- V2Ir3Pt (space group Cmmm): r2SCAN optical reflectivity R at 450 nm 68 %, optical reflectivity R at 550 nm 65 %, optical reflectivity R at 633 nm 65 %, optical reflectivity R at 650 nm 65 %
- SrLa2In6 (space group P6/mmm): r2SCAN optical reflectivity R at 450 nm 46 %, optical reflectivity R at 550 nm 55 %, optical reflectivity R at 633 nm 60 %, optical reflectivity R at 650 nm 62 %
- BaHfBi2 (space group R-3m): r2SCAN+rVV10 optical reflectivity R at 450 nm 41 %, optical reflectivity R at 550 nm 36 %, optical reflectivity R at 633 nm 41 %, optical reflectivity R at 650 nm 43 %
- Sc3CoRu2Sn3 (space group P-62m): r2SCAN optical reflectivity R at 450 nm 51 %, optical reflectivity R at 550 nm 47 %, optical reflectivity R at 633 nm 47 %, optical reflectivity R at 650 nm 48 %